| Formula | Symmetry | Case | Theory | r2SCAN+G0W0 band gap with SOC [eV] | CBM spin splitting (G0W0+SOC, r²SCAN starting point) [eV] | r2SCAN+G0W0+SOC separation between the conduction band edge and the lowest unoccupied d state [eV] |
|---|---|---|---|---|---|---|
| Cu3Sr2O5 | Cmmm, orthorhombic | start: r²SCAN | spin-polarised G₀W₀@r2SCAN (with r2SCAN+U's spin-orbit coupling added) | 1.35 | 0.00 | 0.00 |